{"formula": "CaRuIn4", "sg": "Pmma", "xc": "r2SCAN", "unscreened Drude plasma energy [eV]": 3.36, "minimum unscreened ħω_p over polarizations [eV]": 2.63, "lowest volume plasmon energy Ep [eV]": 12.23, "solar absorptance of an opaque sample [%]": 45, "visible light transmission (VLT) through a 10 nm film [%]": 18, "energy width ΔE of the hyperbolic window [eV]": 0.00}
{"formula": "La3Y3PSb5", "sg": "P1", "xc": "PET-OMat-S (machine-learned potential)", "Hill shear modulus [GPa]": 30.09, "Young's modulus (Voigt–Reuss–Hill average) [GPa]": 76.66, "highest Γ-point phonon frequency of the simulation cell [cm^-1]": 219.0, "alloy formation enthalpy from the C2/m parent compounds La6PSb5 and Y6PSb5 [meV atom⁻¹]": 7.041, "νH": 0.274, "longitudinal sound velocity vl (polycrystalline) [km/s]": 4.051}
{"formula": "BaAgAsTe3(110) slab", "sg": "P2_1/m", "case": "3.9 Å film", "xc": "TM", "remark": "doubtful: it includes the strain energy of another functional's geometry", "specific surface energy [J/m^2]": 0.42}
{"formula": "Pr2TbTaN4", "sg": "C2/c", "xc": "PBEsol", "cell volume per atom [A^3/atom]": 14.3}
{"formula": "ordered Sr3BiAs0.5P0.5", "sg": "P2_1/c", "xc": "r²SCAN+rVV10", "m*_DOS (electrons) [m₀]": 0.15, "NC (300 K) [per cm³]": 1.5e+18, "energy separation to the next conduction band [eV]": 0.48, "effective mass of a hole (m*h) [m₀]": 1.1, "mh* (DOS) [m₀]": 1.1, "VB effective density of states at room temperature [per cm³]": 3e+19}
{"formula": "Hf2ZrVSe8", "sg": "P2/m", "case": "Nb_Hf center (site 1 of 2), 1 in 4", "xc": "PBEsol+DMFT", "maximum dynamically screened moment of a d shell in the paramagnetic state [μ_B]": 1.560, "maximum instantaneous local moment of a d shell [μ_B]": 2.238}
{"formula": "MgInCrO4", "sg": "P4_122", "xc": "r²SCAN+U and HSE06", "electronic part of the relative permittivity (εel)": 3.98, "ionic part of the relative permittivity": 5.58, "real part of the refractive index": 1.99, "birefringence δ": 0.006, "sub-bandgap reflectance": 0.110, "electronic polarisability [Å³ per formula unit]": 9.42}
{"formula": "TlCuOsO5", "sg": "C2/c", "xc": "r²SCAN+U", "EFG Vzz (Tl) [×10²¹ V/m²]": 12.7, "ηQ(Tl)": 0.81, "EFG Vzz (Cu) [×10²¹ V/m²]": -7.65, "ηQ(Cu)": 0.10, "magnitude of CQ(Cu) [MHz]": 40.7, "highest ν_NQR(Cu) [MHz]": 20.4}
{"formula": "SrSc2S4", "sg": "Pnma", "case": "Mn on Sc's site, site 4c at 0.08 0.25 0.9", "xc": "r²SCAN with HSE06 band edges", "zero-phonon line energy E_ZPL for capture of an electron by the defect with charge 0 [eV]": 1.27, "lattice relaxation energy for electron capture by the 0 charge state [eV]": 0.56, "⟨ħω⟩ (e⁻ capture, initial q = 0) [meV]": 34, "lower bound on the Huang–Rhys factor S for electron capture in charge state 0": 16.5, "classical electron capture barrier for charge state 0 [eV]": 0.23, "Eem (radiative e⁻ capture, initial charge 0) [eV]": 0.71}
{"formula": "Cu3ScSe3", "sg": "R-3", "xc": "r2SCAN", "incompressibility [GPa]": 71}
{"formula": "Ga2Al", "sg": "Cmmm", "xc": "r2SCAN", "absorption cross section per particle volume (C_abs/V) for a small sphere immersed in water, 400 to 700 nm [μm²/μm³]": 1.5, "absorption cross section per particle volume (C_abs/V) for a small sphere immersed in water, 700 to 1350 nm [μm²/μm³]": 0.49}
{"formula": "InSbSe", "sg": "Cm", "xc": "r²SCAN+rVV10 and r²SCAN", "conduction-band Fröhlich electron–phonon coupling constant": 0.348, "polaron binding energy for electrons [meV]": 5.9, "polaron-renormalized electron effective mass [m₀]": 0.19, "dimensionless Fröhlich hole–phonon coupling constant": 0.670, "hole polaron stabilization energy [meV]": 11, "polaron mass for holes [m₀]": 0.64}